formula & symmetry & case & theory & remark & result \\
\hline
Sr2SnAs2 & P4/mbm, No. 127 & - & r2SCAN+rVV10 & - & abs. cross section per particle volume (small sphere in water, 400–700 nm) 15 μm²/μm³; abs. cross section per particle volume (small sphere in water, 700–1350 nm) 13 μm²/μm³ \\
Sb4O4(SO4)(OH)2 & Pca21 & F on O's site, site 4a at 0.12 0.49 0.59 & r2SCAN with HSE06 band edges & further charges may be stable & no-phonon line energy for hole trapping by the defect in charge state -1 2.77 eV; Franck–Condon shift for hole capture at charge -1 1.47 eV; avg. phonon energy (h⁺ capture at q = -1) 41 meV; classical nonradiative hole-trapping barrier (defect charge -1 before capture) 0.28 eV; PL peak position for radiative hole capture by the -1 charge state 1.29 eV; emission linewidth at 300 K for hole capture by the -1 charge state 0.71 eV \\